Calculated properties

Zn₂CoO₄ [#91] (for T = 300 K) was studied in r2SCAN+U, where its phonon frequency at which cumulative κ_lat reaches 50% of the total equals 56 cm-1 and its phonon frequency at which cumulative κ_lat reaches 90% of the total equals 96 cm-1. Within DFT (r2SCAN), Sr₂IrIn [#38] is found to have a modulus of rigidity of 16.9 GPa, an elastic modulus (E) of 44.1 GPa, a Poisson's ratio ν of 0.30, a theoretical density of 6.53 g/cm3, a bulk modulus (K) of 37.4 GPa and an A_U of 0.28. In experiments on YAl3B4O12 (R32) at ambient pressure, the refractive index is 1.7553 (at 1064 nm, in the basal plane). Within G0W0+BSE, YAl₃B₄O₁₂ [#155] (at a pressure of 16 GPa) is found to have a lowest direct exciton binding energy of 1.408 eV, a lowest bright exciton energy of 7.554 eV and a real part of the complex refractive index at 589 nm with excitonic effects of 1.771. Sr8AgSn2 [C2/m] was studied in DFT (r2SCAN), where its net magnetic moment μ equals 0.13 μB per atom. Na₃SrMnN₃ [#148] was studied in DFT (r2SCAN), where its maximum local moment m_max equals 1.80 μB, its saturation magnetic polarisation J_s equals 0.00 T and its FM stabilisation energy against the most favourable competing order equals -84 meV per magnetic atom. ZnBr₃ [#5] was studied in HSE12, where its volume equals 36.6 Å³/atom. NiSi [#198] (lattice parameters set to NiGe values) was studied in PET-OMAD-S (machine-learned potential), where its lowest ω_opt(Γ) (< 0 if imaginary) equals 88.36 cm-1. As measured, undoped SrCu2SiS4 (trigonal) has a band gap of 3.4 eV. Within hybrid DFT (HSE06), an In dopant on a Si site (InSi) in SrCu₂SiS₄ [#121] (1 out of 4) is found to have a calculated maximum gap around the Fermi energy of 2.244 eV and a calculated E_gap (HOMO-LUMO) of 0.000 eV.